Calculated properties

[r2SCAN+rVV10] CsLiCl2 (C2/c): dω/dP of the highest-frequency phonon = 25.7 cm-1/GPa, Grüneisen parameter γi of the highest-wavenumber mode = 1.02, minimum mode Grüneisen parameter γ_min (ω ≥ 50 cm-1) = 0.5, bulk modulus (K) = 17 GPa
[r2SCAN+rVV10] Nb3Te2 (I4/mmm, tetragonal): dω/dP of the highest-frequency phonon = 1.9 cm-1/GPa, Grüneisen parameter γi of the highest-wavenumber mode = 0.36, minimum mode Grüneisen parameter γ_min (ω ≥ 50 cm-1) = 0.36, bulk modulus (K) = 51 GPa